Simulation summary

| compound | symmetry | functional | result |
|---|---|---|---|
| Hf6Pd7Al16 | Fm-3m | r2SCAN | states at the Fermi level per eV per atom of its element (Hf 5d) 0.44; states at the Fermi level per eV per atom of its element (Pd 4d) 0.073; states at the Fermi level per eV per atom of its element (Al 3p) 0.15 |
| EuSi$_{6}$ | Cmcm, orthorhombic | r2SCAN | states at the Fermi level per eV per atom of its element (Eu 5d) 0.40; states at the Fermi level per eV per atom of its element (Eu 4f) 0.17; states at the Fermi level per eV per atom of its element (Si 3p) 0.17 |
| SnNb$_{2}$Ti | P4$_{2}$/mmc, tetragonal | r2SCAN | states at the Fermi level per eV per atom of its element (Ti 3d) 1.35; states at the Fermi level per eV per atom of its element (Nb 4d) 1.32; states at the Fermi level per eV per atom of its element (Sn 5s) 0.026; states at the Fermi level per eV per atom of its element (Sn 5p) 0.25 |
| Ir$_{3}$Zr$_{2}$Sc | P4/mmm, tetragonal | r2SCAN | states at the Fermi level per eV per atom of its element (Sc 3d) 0.38; states at the Fermi level per eV per atom of its element (Zr 4d) 0.60; states at the Fermi level per eV per atom of its element (Ir 5d) 0.47 |
| Rh$_{2}$SrP$_{4}$ | I4/mmm, tetragonal | r2SCAN | states at the Fermi level per eV per atom of its element (Sr 4d) 0.27; states at the Fermi level per eV per atom of its element (Rh 4d) 0.57; states at the Fermi level per eV per atom of its element (P 3p) 0.20 |
| LaNi3Pd2 | P6/mmm | r2SCAN | states at the Fermi level per eV per atom of its element (La 5d) 0.25; states at the Fermi level per eV per atom of its element (La 4f) 0.040; states at the Fermi level per eV per atom of its element (Ni 3d) 0.97; states at the Fermi level per eV per atom of its element (Pd 4d) 0.22 |
| Zn$_{4}$Au$_{3}$MgLa$_{2}$ | P-4m2, tetragonal | r2SCAN | states at the Fermi level per eV per atom of its element (La 5d) 1.20; states at the Fermi level per eV per atom of its element (La 4f) 0.14; states at the Fermi level per eV per atom of its element (Au 5d) 0.077; states at the Fermi level per eV per atom of its element (Zn 3d) 0.008 |
| AgYLaCa | P4mm, tetragonal | r2SCAN | states at the Fermi level per eV per atom of its element (Ca 3d) 0.52; states at the Fermi level per eV per atom of its element (La 5d) 1.25; states at the Fermi level per eV per atom of its element (La 4f) 0.090; states at the Fermi level per eV per atom of its element (Y 4d) 0.87; states at the Fermi level per eV per atom of its element (Ag 4d) 0.053 |
| MgAg | Pnma | r2SCAN | states at the Fermi level per eV per atom of its element (Ag 4d) 0.028 |
| VCr3Ni12 | P4/mmm | r2SCAN | states at the Fermi level per eV per atom of its element (V 3d) 0.72; states at the Fermi level per eV per atom of its element (Cr 3d) 1.26; states at the Fermi level per eV per atom of its element (Ni 3d) 0.70 |
| Al$_{3}$RuHf | Pm-3m, cubic | r2SCAN | states at the Fermi level per eV per atom of its element (Hf 5d) 0.59; states at the Fermi level per eV per atom of its element (Ru 4d) 0.72; states at the Fermi level per eV per atom of its element (Al 3p) 0.16 |
| CoZrSc$_{3}$ | C2/m, monoclinic | r2SCAN | states at the Fermi level per eV per atom of its element (Sc 3d) 0.78; states at the Fermi level per eV per atom of its element (Zr 4d) 1.41; states at the Fermi level per eV per atom of its element (Co 3d) 0.22 |
| PtNiSi | Pnma, orthorhombic | r2SCAN | states at the Fermi level per eV per atom of its element (Ni 3d) 0.67; states at the Fermi level per eV per atom of its element (Pt 5d) 0.34; states at the Fermi level per eV per atom of its element (Si 3p) 0.37 |
| Ga$_{3}$Rh$_{4}$Si | I4/mmm, tetragonal | r2SCAN | states at the Fermi level per eV per atom of its element (Rh 4d) 0.34; states at the Fermi level per eV per atom of its element (Ga 4s) 0.083; states at the Fermi level per eV per atom of its element (Ga 4p) 0.14; states at the Fermi level per eV per atom of its element (Si 3p) 0.15 |
| Ca5Pt2In | I4/mcm | r2SCAN | states at the Fermi level per eV per atom of its element (Ca 3d) 0.19; states at the Fermi level per eV per atom of its element (Pt 5d) 0.050; states at the Fermi level per eV per atom of its element (In 5s) 0.025; states at the Fermi level per eV per atom of its element (In 5p) 0.50 |
| AlZnHf$_{4}$ | C2/m, monoclinic | r2SCAN | states at the Fermi level per eV per atom of its element (Hf 5d) 0.62; states at the Fermi level per eV per atom of its element (Zn 3d) 0.012; states at the Fermi level per eV per atom of its element (Al 3p) 0.26 |